First-principles data

compound & space group & functional & remark & result \\
\hline
BaCaCdSe$_{3}$ & Cmcm & DFT (r2SCAN) & - & conventional cell volume (24 atoms) 697.5 Å³ \\
Ba3TeO6 & R-3 & DFT (r2SCAN) & - & cell volume V (hexagonal axes) 512.7 Å³; number of formula units Z 3 \\
Rb$_{4}$SeTe & R$\bar{3}$m & DFT (LDA) & - & unit cell volume (hexagonal axes) 779.0 Å³; number of formula units Z 3 \\
WS$_{3}$ & P4/ncc & rev-vdW-DF2 & - & unit cell volume (16 atoms) 387.7 Å³; volume per atom 24.23 Å³ \\
Ba6Ge2NF & P21/c & r2SCAN+rVV10 & - & unit cell volume (Z = 2) 632.4 Å³ \\
RbPN2 & Fd-3m & rVV10 & - & conventional cell volume 430.5 Å³; number of atoms in the cell 32 \\
ZrHfCN & R3m & DFT-PBE & - & unit cell volume (hexagonal axes) 148.5 Å³; number of atoms in the cell 12 \\
Ho3Co4Ga4 & I-43m & revTPSS & - & cell volume 367.0 Å³; number of formula units Z 2 \\
WNbO$_{4}$ & P$\bar{4}$2$_{1}$m & PET-OMat-S (machine-learned potential) & doubtful: it relaxed to a cell whose proportions differ from the given one's by over 8% & conventional cell volume 151.8 Å³; number of formula units Z 2 \\
MgZr3Ir2NiAl2 & Amm2 & AM05 & - & volume of the unit cell (18 atoms) 303.8 Å³ \\
WTeMo$_{2}$O$_{12}$ & Imm2 & DFT (LDA) & - & volume of the unit cell 430.2 Å³; number of atoms in the cell 32 \\
ordered Cd$_{0.5}$Zn$_{0.5}$Te & P3m1 & DFT-PBE & - & volume of the unit cell (4 atoms) 130.2 Å³ \\
OsBi$_{6}$O$_{12}$ & R$\bar{3}$ & DFT-PBEsol & - & volume of the conventional unit cell (hexagonal axes, 57 atoms) 843.4 Å³ \\
Au & Fm-3m & DFT-PBE & - & unit-cell volume 71.77 Å³; number of atoms in the cell 4 \\
Li$_{6}$Ac$_{2}$AsP$_{3}$ & Cm & hybrid DFT (HSE06) & - & volume of the conventional unit cell 461.1 Å³; number of formula units Z 2 \\
MoNb$_{2}$AlC$_{3}$ & Cm & DFT-PBEsol & - & conventional cell volume 160.7 Å³; number of atoms in the cell 14 \\
rocksalt SnS & - & DFT (r2SCAN) & - & unit cell volume 196.3 Å³; number of formula units Z 4 \\
Sc$_{3}$RhNi$_{2}$ & P4/mmm & r2SCAN+rVV10 & - & unit cell volume (6 atoms) 94.52 Å³ \\
XeF2 & I4/mmm & HSE06+D3 & - & unit-cell volume (6 atoms) 138.1 Å³ \\
Mn$_{2}$CrHf$_{2}$N$_{5}$ & R3m & HSE06+D3 & - & volume of the conventional unit cell (hexagonal axes) 342.0 Å³; number of formula units Z 3 \\
Li$_{2}$Ga$_{2}$O$_{3}$Te & C2 & SevenNet-0 (machine-learned potential) & - & unit cell volume (Z = 2) 287.5 Å³; volume per atom 17.97 Å³ \\
IrB & F$\bar{4}$3m & HSEsol & - & conventional cell volume (Z = 4) 100.2 Å³ \\
MgWO$_{4}$ & C2/c & r2SCAN+D3(BJ) & - & unit cell volume (24 atoms) 280.7 Å³; volume per atom 11.69 Å³ \\
Ru$_{4}$PbSi$_{3}$ & R3 & DFT (r2SCAN) & - & cell volume (hexagonal axes) 351.6 Å³; number of atoms in the cell 24; volume per atom 14.65 Å³ \\
CaNiSn & P4/nmm & hybrid DFT (HSE06) & - & cell volume 136.3 Å³; number of formula units Z 2; volume per atom 22.72 Å³ \\
SnSi$_{5}$C$_{6}$ & Pm & DFT-PBEsol & - & unit cell volume (Z = 1) 134.2 Å³ \\
SmSF & P4/nmm & DFT-PBEsol & - & cell volume V (6 atoms) 101.4 Å³ \\
Ba2PrPaS6 & P21/c & r2SCAN+rVV10 & - & unit cell volume (Z = 2) 574.8 Å³; volume per atom 28.74 Å³ \\
LiCo$_{6}$Bi$_{4}$ & P$\bar{6}$m2 & MACE-MPA-0 (machine-learned potential) & - & unit cell volume 188.0 Å³; number of atoms in the cell 11 \\
CsK$_{3}$NaH$_{5}$ & Cm & DFT (r2SCAN) & - & unit cell volume 461.0 Å³; number of formula units Z 2 \\
antifluorite Be2B & Fm-3m & DFT (r2SCAN) & - & unit-cell volume 95.52 Å³; number of atoms in the cell 12; volume per atom 7.960 Å³ \\
TiVMo$_{2}$O$_{6}$ & R3 & DFT (r2SCAN) & - & unit cell volume (hexagonal axes) 324.3 Å³; number of formula units Z 3 \\